RhCoKF₆ in P312 by r2SCAN+U -> theoretical band gap Eg 2.71 eV
MnZnCdTe₃ in Imm2 by HSE -> theoretical band gap Eg 2.29 eV
Cu₂Co in P6̄2m by mTASK -> theoretical band gap Eg 0.00 eV
SnO₅Se in C2/c by G0W0 with spin-orbit coupling -> theoretical band gap Eg 4.66 eV
Ta₄C₃ in R3m by r²SCAN -> theoretical band gap Eg 0.00 eV
Rh₃Ni₃MnTa in Amm2 by PBEsol+SOC -> theoretical band gap Eg 0.00 eV
MnAg₆Br₁₂ in R3̄ by HSE -> theoretical band gap Eg 0.00 eV
Bi₂SnHf₆ in P6̄2m by HISS -> theoretical band gap Eg 0.00 eV
antifluorite PbMg₂, based on the r2SCAN crystal structure by G0W0@r2SCAN -> theoretical band gap Eg 0.44 eV
Tl₂HI₂ in C2/m by HSE -> theoretical band gap Eg 2.56 eV
SrPd2F8 in C2/m by HSE -> theoretical band gap Eg 3.24 eV
CrMo₃ in Immm, biaxially strained by +2% in the (001) plane, cell otherwise fixed by GGA-PBEsol -> theoretical band gap Eg 0.00 eV
NbCoMo4 in Cmm2, on the lattice of NbWMo4 by TPSS -> theoretical band gap Eg 0.00 eV
Fe₂ZnCu₆Ge₃S₁₂ in I4̄ by HSE -> theoretical band gap Eg 1.89 eV
Na4OBr2 in I4/mmm by HSE -> theoretical band gap Eg 3.46 eV
hexagonal GaYO₃ in P6₃cm by G0W0 with spin-orbit coupling -> theoretical band gap Eg 5.36 eV